DFT results

- orthorhombic Co2Si(001)/rhombohedral RbSmO2(0001): r2SCAN+rVV10 smallest cross-interface atomic separation 3.42 Å, interface dipole (ID) 3.02 eV
- Cmcm ZrGe2(010) on I-42d CaGeN2(001): r2SCAN+rVV10 smallest cross-interface atomic separation 2.26 Å, interface dipole (ID) 0.621 eV
- CsCl-type NdZn(110)/cubic Gd2O3(110): r2SCAN+rVV10 smallest cross-interface atomic separation 2.33 Å, interface dipole (ID) 1.94 eV
- hexagonal Pd2Si(0001)/rhombohedral MoS2(0001): r2SCAN+rVV10 smallest cross-interface atomic separation 2.37 Å, interface dipole (ID) -0.12 eV
- P21/m TaSe3(001) on Pnma LaBO3(101): r2SCAN+rVV10 smallest cross-interface atomic separation 2.94 Å, interface dipole (ID) 0.0910 eV
- trigonal SiO2(01-11)/monoclinic MgV2O6(001): r2SCAN+rVV10 smallest cross-interface atomic separation 1.62 Å
- cubic HfN(100)/orthorhombic AlInN2(010) [wurtzite (10-10)]: r2SCAN+rVV10 smallest cross-interface atomic separation 2.08 Å, interface dipole (ID) -1.73 eV
- Pnma Co2Si(100) on Cmc21 Gd3GaO6(110): r2SCAN+rVV10 smallest cross-interface atomic separation 1.83 Å, interface dipole (ID) 1.55 eV
- fcc Pt(100)/orthorhombic BaNb2O6(021): r2SCAN+rVV10 smallest cross-interface atomic separation 2.05 Å, interface dipole (ID) 2.17 eV
- fcc Au(110)/α-Nd2S3(101): r2SCAN+rVV10 smallest cross-interface atomic separation 2.44 Å, interface dipole (ID) 0.944 eV
- monoclinic Ni5Ge3(100)/cubic Xe(110): r2SCAN+rVV10 smallest cross-interface atomic separation 3.38 Å, interface dipole (ID) 0.358 eV
- rock-salt NdS(100)/cubic KNiF3(100): r2SCAN+rVV10 smallest cross-interface atomic separation 2.36 Å, interface dipole (ID) -0.79 eV
- tetragonal HgCdTe2(001) [zincblende (100)]/orthorhombic Ca2Si(100): r2SCAN+rVV10 smallest cross-interface atomic separation 2.46 Å
- rhombohedral Bi4Se3(0001)/tetragonal GeO2(100): r2SCAN+rVV10 smallest cross-interface atomic separation 2.95 Å, interface dipole (ID) -1.29 eV
- hexagonal CuS(0001)/rhombohedral RbTbSe2(0001): r2SCAN+rVV10 smallest cross-interface atomic separation 3.21 Å, interface dipole (ID) 3.40 eV
- orthorhombic RuB2(001)/tetragonal NbO2(100): r2SCAN+rVV10 smallest cross-interface atomic separation 2.07 Å, interface dipole (ID) -0.250 eV